First-principles data

1. monoclinic Ni<sub>2</sub>CrSe<sub>3</sub> (P2<sub>1</sub>/m): r2SCAN+rVV10 hull distance 100 meV per atom, cohesive energy per atom 4.04 eV/atom, total density of states (TDOS) at E<sub>F</sub> 0.35 per eV per atom, γ<sub>band</sub> 4.98 mJ/(mol K²), crystal density 6.07 g cm⁻³
2. La11Cu4Si6 (C2/m): DFT (r2SCAN) hull distance 0.0 meV per atom, cohesive energy per atom 4.72 eV/atom, total density of states (TDOS) at E<sub>F</sub> 0.51 per eV per atom, γ<sub>band</sub> 25.2 mJ/(mol K²), crystal density 5.82 g cm⁻³
3. monoclinic Eu(OH)<sub>2</sub>I (P2<sub>1</sub>/m): r2SCAN+rVV10 hull distance 0.0 meV per atom, cohesive energy per atom 4.21 eV/atom, total density of states (TDOS) at E<sub>F</sub> 0.75 per eV per atom, γ<sub>band</sub> 10.56 mJ/(mol K²), crystal density 5.84 g cm⁻³, ΔE<sub>f</sub> with SOC -1.854 eV/atom
4. TaPtTe5 (Cmcm): r2SCAN+rVV10 hull distance 0.0 meV per atom, cohesive energy per atom 4.24 eV/atom, total density of states (TDOS) at E<sub>F</sub> 0.20 per eV per atom, γ<sub>band</sub> 3.29 mJ/(mol K²), crystal density 8.52 g cm⁻³, ΔE<sub>f</sub> with SOC -0.376 eV/atom